Simulation summary

Calculations on CoGeTe (space group Pbca) with r²SCAN+rVV10 yield a cell volume (24 atoms) of 421.0 Å³. With r2SCAN, we obtain for NbFeSn (space group F-43m) a cell volume (Z = 4) of 219.7 Å³ and a volume per atom of 18.31 Å³. With PBEsol, we obtain for tetragonal BaO6SrTaY (space group I-4) a cell volume of 287.5 Å³ and a number of formula units Z of 2. Calculations on chalcopyrite copper aluminum diselenide with PBE yield a cell volume (Z = 4) of 360.1 Å³. With revPBE+D3, we obtain for D019 yttrium trialuminide a cell volume (Z = 2) of 148.8 Å³ and a volume per atom of 18.60 Å³. Calculations on tetragonal BeCd2S3 (space group I-4m2) with PBEsol yield a cell volume (12 atoms) of 249.3 Å³. Calculations on trigonal Hg2MgS2Se (space group P3m1) with LDA yield a cell volume (Z = 1) of 149.0 Å³. Calculations on monoclinic Mn4N5P (space group C2) with r2SCAN yield a cell volume (Z = 4) of 432.8 Å³ and a volume per atom of 10.82 Å³. With MS-PBEl, we obtain for hexagonal AlB4Mo (space group P6/mmm) a cell volume of 52.16 Å³ and a number of formula units Z of 1. With PBE, we obtain for monoclinic AlGa5N4P2 (space group Cm) a cell volume of 342.2 Å³ and a number of formula units Z of 2. With PET-OMat-S (machine-learned potential), we obtain for monoclinic CHfN2Nb2 (space group C2) a cell volume (12 atoms) of 137.8 Å³. With PET-OMAD-S (machine-learned potential), we obtain for monoclinic Ge2S3Sn (space group Cm) a cell volume (Z = 2) of 253.7 Å³. Calculations on cubic CaCuGaLa (space group F-43m) with rVV10 yield a cell volume (16 atoms) of 400.9 Å³. Calculations on tetragonal GaLi2O4V (space group I-4m2) with r2SCAN yield a cell volume of 139.4 Å³, a number of formula units Z of 2 and a volume per atom of 8.710 Å³. With PBEsol, we obtain for monoclinic AlCuSSe (space group Cm) a cell volume of 475.0 Å³ and a number of formula units Z of 6. With r2SCAN, we obtain for rhombohedral Al4As3GaSb2 (space group R3m) a cell volume (hexagonal axes) of 762.2 Å³ and a number of atoms in the cell of 30. With PBE, we obtain for orthorhombic AlCrTi (space group Imma) a cell volume (12 atoms) of 176.6 Å³. With PBE+U, we obtain for trigonal Cs2Fe2O7Sb2 (space group P-3m1) a cell volume of 287.2 Å³ and a number of atoms in the cell of 13. Calculations on Pb7Si3 (space group R3m) with SevenNet-l3i5 (machine-learned potential) yield a cell volume (hexagonal axes) of 1068 Å³ and a number of formula units Z of 3. Calculations on monoclinic Ca3Hf5N10Zr2 (space group C2/m) with r2SCAN yield a cell volume of 494.8 Å³ and a number of atoms in the cell of 40. With r2SCAN, we obtain for Co3Pd5 (space group Cmmm) a cell volume (Z = 2) of 219.7 Å³ and a volume per atom of 13.73 Å³. With PBEsol, we obtain for orthorhombic CaSn (space group Cmcm) a cell volume (8 atoms) of 234.9 Å³. Calculations on Co4Rh5Zn (space group P4/mmm) with MACE-MPA-0 (machine-learned potential) yield a cell volume (Z = 1) of 131.0 Å³ and a volume per atom of 13.10 Å³. Calculations on orthorhombic MgO6Pt3 (space group Cmmm) with PBEsol yield a cell volume of 222.3 Å³ and a number of formula units Z of 2. With r2SCAN, we obtain for trigonal Al4BaNNaO6 (space group P31c) a cell volume of 323.7 Å³ and a number of formula units Z of 2. Calculations on WHfS2Se2 (space group P3m1) with r²SCAN+rVV10 yield a cell volume (Z = 1) of 130.1 Å³ and a volume per atom of 21.69 Å³. Calculations on rhombohedral Ga3MgPt3 (space group R-3) with r2SCAN yield a cell volume (hexagonal axes, Z = 6) of 683.8 Å³. With PBEsol, we obtain for cubic ordered BeTe0.25Se0.75 (space group P-43m) a cell volume (8 atoms) of 145.5 Å³. Calculations on tetragonal InLa2Pd3Sn4 (space group P-4m2) with r2SCAN yield a cell volume of 236.4 Å³ and a number of atoms in the cell of 10. Calculations on ilmenite-type ZnSiO3 (space group R-3) with rigid-ion Morse (force field) yield a cell volume (hexagonal axes) of 272.1 Å³ and a number of formula units Z of 6. Calculations on 1T-titanium diselenide with rev-vdW-DF2 yield a cell volume (3 atoms) of 64.19 Å³. Calculations on WMo2 (space group P-3m1) with MACE-MPA-0 (machine-learned potential) yield a cell volume of 47.40 Å³ and a number of formula units Z of 1.